DFT-PBEsol gives HfTiMoNi intermetallic [P4mm] a cell volume V of 61.79 Å³ and a number of formula units Z of 1.

rev-vdW-DF2 gives PmHBr2 [P6_3/mmc] a cell volume V of 187.8 Å³, a number of atoms in the cell of 8 and a volume per atom of 23.47 Å³.

DFT-r2SCAN predicts that TiS (titanium monosulfide) [P-6m2] has a cell volume V of 29.72 Å³ and a number of formula units Z of 1.

MACE-MPA-0 (machine-learned potential) gives Zr2Ta3Ir [R-3m] a cell volume V (hexagonal axes) of 346.3 Å³ and a number of formula units Z of 3.

DFT-PBEsol gives titanium indium oxide (Ti2InO) [P6_3/mmc] a cell volume V of 112.4 Å³ and a number of atoms in the cell of 8.

r2SCAN+rVV10 gives Li2CuBr2Cl [P-3m1] a cell volume V (12 atoms) of 261.7 Å³ and a volume per atom of 21.81 Å³.

DFT-r2SCAN gives InGaTeSe [R3m] a cell volume V (hexagonal axes) of 375.5 Å³ and a number of formula units Z of 3.

PET-OMAD-S (machine-learned potential) gives zinc-blende aluminum antimonide a cell volume V of 233.2 Å³, a number of atoms in the cell of 8 and a volume per atom of 29.15 Å³.

PET-MAD-S 1.6 (machine-learned potential) predicts that zinc-blende gallium antimonide has a cell volume V (Z = 4) of 231.3 Å³.

MACE-MPA-0 (machine-learned potential) gives gold indium antimonide (Au9InSb2) [P-3m1] a cell volume V of 236.5 Å³ and a number of atoms in the cell of 12.

DFT-PBE gives FeCoPt3Ni3 intermetallic [Pmm2] a cell volume V (Z = 1) of 104.1 Å³ and a volume per atom of 13.02 Å³.

PET-MAD-S 1.6 (machine-learned potential) predicts that Zn2TeSe [P-4m2] has a cell volume V (4 atoms) of 102.2 Å³.